DFT results

r²SCAN predicts that Ta3Se4 (P63/m) has a NN Ta–Se separation of 2.59 Å.

HSE06+SOC gives electrons in the conduction band of CaTiWO6 (P-31c) (remark: The electrons are so heavy that they may hop rather than move in bands, which the calculation assumes) a thermopower S with 1e+18 carriers/cm³ at 900 K of -909 μV/K, a thermopower S with 1e+19 carriers/cm³ at 900 K of -710 μV/K, a thermopower S with 1e+20 carriers/cm³ at 900 K of -512 μV/K and a thermopower S with 1e+21 carriers/cm³ at 900 K of -313 μV/K.